Computed values

Task: estimate the r²SCAN result for Zr3TiMn8 in P3m1.
Answer: density of states at the Fermi level 0.52 per eV per atom